Computed values

Crystal & Method & Result \\
\hline
Lu$_2$WO$_6$(100)/Cu$_2$ZnSnS$_4$(100) stack & r2SCAN+rVV10 & smallest cross-interface atomic separation 1.90 Å \\
CoGa(110)/AgScO$_2$(0001) stack & r2SCAN+rVV10 & smallest cross-interface atomic separation 2.48 Å; interfacial dipole shift 1.02 eV \\